orthorhombic CuCrSnSe₄ (space group Imma, orthorhombic) was studied in r2SCAN, where its number of 5p electrons per tin atom in filled states equals 2.0, its number of 4p electrons per selenium atom in filled states equals 4.6 and its occupied Se 4p band centre relative to the VBM equals -3.11 eV.
monoclinic Tl₂HgO₂ (space group P2₁/c, monoclinic) was studied in r2SCAN+rVV10, where its number of 2p electrons per oxygen atom in filled states equals 5.0 and its occupied O 2p band centre relative to the VBM equals -2.66 eV.
orthorhombic PtAu₅ (space group Cmmm, orthorhombic) was studied in r2SCAN, where its number of 5d electrons per platinum atom in filled states equals 9.2, its Pt 5d-band center vs. EF (occupied states) equals -2.35 eV, its number of 5d electrons per gold atom in filled states equals 9.7 and its Au 5d-band center vs. EF (occupied states) equals -4.17 eV.
LuNiPb (space group P-62m) was studied in r2SCAN, where its number of 5d electrons per lutetium atom in filled states equals 2.2, its Lu 5d-band center vs. EF (occupied states) equals -2.58 eV, its number of 4f electrons per lutetium atom in filled states equals 14, its Lu 4f-band center vs. EF (occupied states) equals -5.13 eV, its number of 3d electrons per nickel atom in filled states equals 8.9 and its Ni 3d-band center vs. EF (occupied states) equals -1.83 eV.